## Y2Ir5SnSi2 [#127]
r2SCAN results
unscreened plasma energy of free electrons: 4.67 eV
least unscreened plasma energy over polarisations: 2.21 eV
lowest plasmon: 19.00 eV
sunlight absorbed by an opaque piece: 44 %
daylight through a 10 nm film: 29 %
width of hyperbolic range: 0.11 eV

## Mg2Pt3In [P-3m1]
r2SCAN results
unscreened plasma energy of free electrons: 7.18 eV
lowest plasmon: 15.10 eV
plasmonic quality −ε1/ε2 at 633 nm: 0.78
sunlight absorbed by an opaque piece: 28 %
daylight through a 10 nm film: 36 %
width of hyperbolic range: 0.00 eV

## Sc2ZnIn [#123]
r2SCAN results
unscreened plasma energy of free electrons: 3.54 eV
least unscreened plasma energy over polarisations: 3.47 eV
lowest plasmon: 12.86 eV
plasmonic quality −ε1/ε2 at 633 nm: 0.00
sunlight absorbed by an opaque piece: 47 %
daylight through a 10 nm film: 24 %

## Pd3ZnAl2 [#123]
r2SCAN results
unscreened plasma energy of free electrons: 7.57 eV
lowest plasmon: 16.78 eV
plasmonic quality −ε1/ε2 at 633 nm: 3.0
sunlight absorbed by an opaque piece: 24 %
daylight through a 10 nm film: 63 %
width of hyperbolic range: 0.00 eV

## RhAu2Zn5 [#139]
r2SCAN results
unscreened plasma energy of free electrons: 6.79 eV
least unscreened plasma energy over polarisations: 5.25 eV
lowest plasmon: 12.73 eV
plasmonic quality −ε1/ε2 at 633 nm: 0.56
sunlight absorbed by an opaque piece: 32 %
daylight through a 10 nm film: 31 %

## LaCu3Ti4O12 [Im-3]
r2SCAN+U results
unscreened plasma energy of free electrons: 1.41 eV
lowest plasmon: 0.54 eV
interband onset: 0.82 eV
width of clear window above plasmon: 0.28 eV
sunlight absorbed by an opaque piece: 81 %
daylight through a 10 nm film: 84 %

## RhCu3Al6 [Pnnm]
r2SCAN results
unscreened plasma energy of free electrons: 5.78 eV
least unscreened plasma energy over polarisations: 5.04 eV
lowest plasmon: 16.68 eV
sunlight absorbed by an opaque piece: 36 %
daylight through a 10 nm film: 16 %
width of hyperbolic range: 0.00 eV

## Y3Ir4Sn4 [Immm]
r2SCAN results
unscreened plasma energy of free electrons: 3.27 eV
least unscreened plasma energy over polarisations: 2.27 eV
lowest plasmon: 14.82 eV
sunlight absorbed by an opaque piece: 47 %
daylight through a 10 nm film: 33 %
width of hyperbolic range: 0.00 eV

## Pd12GeBi3 [#123]
r2SCAN results
unscreened plasma energy of free electrons: 3.62 eV
least unscreened plasma energy over polarisations: 3.26 eV
plasmonic quality −ε1/ε2 at 633 nm: 0.15
sunlight absorbed by an opaque piece: 38 %
daylight through a 10 nm film: 14 %
width of hyperbolic range: 0.00 eV

## MgIn3Sn3 [#148]
r2SCAN results
unscreened plasma energy of free electrons: 6.16 eV
lowest plasmon: 12.08 eV
plasmonic quality −ε1/ε2 at 633 nm: 1.8
sunlight absorbed by an opaque piece: 12 %
daylight through a 10 nm film: 12 %
width of hyperbolic range: 0.00 eV

## MgAu5Te [P4/mmm]
r2SCAN results
unscreened plasma energy of free electrons: 6.50 eV
least unscreened plasma energy over polarisations: 6.17 eV
plasmonic quality −ε1/ε2 at 633 nm: 0.67
sunlight absorbed by an opaque piece: 28 %
daylight through a 10 nm film: 29 %
width of hyperbolic range: 0.00 eV

## Sc5RhAu4 [#123]
r2SCAN results
unscreened plasma energy of free electrons: 5.43 eV
least unscreened plasma energy over polarisations: 4.75 eV
lowest plasmon: 12.00 eV
plasmonic quality −ε1/ε2 at 633 nm: 0.60
sunlight absorbed by an opaque piece: 40 %
daylight through a 10 nm film: 59 %

## Y2CoPtAl4 [#38]
r2SCAN results
unscreened plasma energy of free electrons: 3.73 eV
least unscreened plasma energy over polarisations: 3.03 eV
lowest plasmon: 15.38 eV
plasmonic quality −ε1/ε2 at 633 nm: 0.02
sunlight absorbed by an opaque piece: 45 %
daylight through a 10 nm film: 25 %

## ordered Ba0.5Ca0.5PtSn [#164]
r2SCAN results
unscreened plasma energy of free electrons: 4.26 eV
least unscreened plasma energy over polarisations: 1.68 eV
lowest plasmon: 11.00 eV
sunlight absorbed by an opaque piece: 47 %
daylight through a 10 nm film: 33 %
width of hyperbolic range: 0.06 eV

## Mg6In2N [#225]
r2SCAN results
unscreened plasma energy of free electrons: 5.37 eV
lowest plasmon: 12.25 eV
plasmonic quality −ε1/ε2 at 633 nm: 0.25
sunlight absorbed by an opaque piece: 30 %
daylight through a 10 nm film: 23 %
mean interband ε2 from 800 to 2500 nm: 32

## MgPd2Ag [#123]
r2SCAN results
unscreened plasma energy of free electrons: 6.30 eV
least unscreened plasma energy over polarisations: 5.99 eV
plasmonic quality −ε1/ε2 at 633 nm: 0.24
sunlight absorbed by an opaque piece: 37 %
daylight through a 10 nm film: 26 %
width of hyperbolic range: 0.00 eV